Task: estimate the r2SCAN+U result for goldmanite (Ca3V2Si3O12).
Answer: volume 11 Å³/atom

Q: What does DFT (r2SCAN) give for double perovskite barium magnesium tungstate [Fm-3m, cubic] (at 300 K)?
A: The median free path (heat carriers) is 38 nm, the median speed (heat carriers) is 3.0 km/s and the median lifetime (heat carriers) is 14 ps.

Task: estimate the r2SCAN with HSE06 band edges result for interstitial H in La3Mo4O16F [P-1] (in the growth that favours it most).
Answer: formation energy with Fermi level in mid gap 0.07 eV

Q: What does r2SCAN+rVV10 give for Ba5AcS6 [C2/m]?
A: The states at Fermi level with spin-orbit coupling is 0.22 per eV per atom.